First-principles data

[anisotropic Eliashberg theory in r2SCAN] NiPdGe (P4/nmm): T_c (anisotropic Eliashberg, r2SCAN, any SOC correction included) = 0.0 K
[anisotropic Eliashberg theory in r2SCAN] TbPdCu₄ (P-6m2), spin-orbit: if heavy: T_c (anisotropic Eliashberg, r2SCAN, any SOC correction included) = 0.0 K
[anisotropic Eliashberg theory in r2SCAN] Y2Zr6N7 (Fm-3m), spin-orbit: if heavy: T_c (anisotropic Eliashberg, r2SCAN, any SOC correction included) = 3.9 K